HSE06+D3 run on K2NiF4-type barium orthostannate finished: unit cell volume = 221.8 Å³, number of formula units Z = 2